[MACE-MPA-0 (machine-learned potential)] Bi2SnMg in I-42d, No. 122: cell volume = 618.7 Å³, number of formula units Z = 4
[r2SCAN] Cu3Sc3SiGe2 in P-62m, No. 189: cell volume (9 atoms) = 142.5 Å³
[r2SCAN] AlVHf in P4/nmm, No. 129: cell volume = 103.0 Å³, number of atoms in the cell = 6
[r2SCAN+rVV10] Ga2CuAsS2 in I-4m2, No. 119: cell volume = 236.9 Å³, number of formula units Z = 2, volume per atom = 19.74 Å³
[r2SCAN] Co3MgYSi in R3, No. 146: cell volume (hexagonal axes, Z = 18) = 1592 Å³
[r2SCANh] wolframite-type MgMoO4 in P2/c: cell volume = 129.5 Å³, number of atoms in the cell = 12, volume per atom = 10.79 Å³
[HSE06] K2SnSeTe in P21/m: cell volume (Z = 2) = 398.6 Å³, volume per atom = 39.86 Å³
[r2SCAN+U] Co2AsO6 in C2/m, No. 12: cell volume = 192.4 Å³, number of formula units Z = 2
[r2SCAN] AuBaF7 in P-1, No. 2: cell volume (Z = 2) = 263.5 Å³
[MACE-MPA-0+D3(BJ) (machine-learned potential)] HfZrS4 in C2/m: cell volume = 523.3 Å³, number of formula units Z = 4
[revPBE] Hf2ScKO6 in Amm2, No. 38: cell volume = 285.5 Å³, number of formula units Z = 2
[MACE-MPA-0 (machine-learned potential)] NbTaNa2O6 in Pm, No. 6: cell volume = 129.0 Å³, number of formula units Z = 1, volume per atom = 12.90 Å³
[PBEsol] YNa2KCl6 in R3, No. 146: cell volume (hexagonal axes, Z = 3) = 826.1 Å³
[SevenNet-l3i5 (machine-learned potential)] Hg5MgTe6 in R32, No. 155: cell volume (hexagonal axes) = 1313 Å³, number of atoms in the cell = 36, volume per atom = 36.48 Å³
[rev-vdW-DF2] Hg4MgSe5 in R3m, No. 160: cell volume (hexagonal axes, 30 atoms) = 899.0 Å³, volume per atom = 29.97 Å³
[r2SCAN] La3NF6 in Imm2, No. 44: cell volume = 314.4 Å³, number of formula units Z = 2
[HSEsol] α-cesium chloride in Pm-3m, No. 221: cell volume (2 atoms) = 67.58 Å³, volume per atom = 33.79 Å³
[WC] CaIn3 in Pm-3m: cell volume (4 atoms) = 101.0 Å³, volume per atom = 25.25 Å³
[LDA] In4AsPSb2 in I-4: cell volume = 468.3 Å³, number of formula units Z = 2, volume per atom = 29.27 Å³
[PBEsol] Sb3Al3N2As4 in P3m1, No. 156: cell volume (12 atoms) = 265.7 Å³
[r2SCAN] Al2FeTi in P4/mmm, No. 123: cell volume (Z = 1) = 57.72 Å³, volume per atom = 14.43 Å³
[PBE] In2AuLa in Cmcm, No. 63: cell volume = 404.0 Å³, number of formula units Z = 4
[AM05] B20 cobalt monosilicide in P2_13, No. 198: cell volume = 83.92 Å³, number of formula units Z = 4
[r2SCAN+SOC] Pt3Mo2Mg in P4/mmm, No. 123: cell volume = 91.39 Å³, number of formula units Z = 1, volume per atom = 15.23 Å³